When TiRuO3 in R3c is calculated with PET-OMat-S (machine-learned potential), the conventional cell volume (hexagonal axes, 30 atoms) is 311.8 Å³ and the volume per atom is 10.39 Å³. We ran PBEsol on In4AlP3Sb2 in Cm and found that its conventional cell volume is 550.7 Å³ and its number of atoms in the cell is 20. When Fe8Al3 in R-3m is calculated with r2SCAN, the conventional cell volume (hexagonal axes, Z = 3) is 399.6 Å³. We ran PET-MAD-S 1.6 (machine-learned potential) on BaSr3Ni4Si4 in I4mm and found that its conventional cell volume is 595.1 Å³ and its number of formula units Z is 2.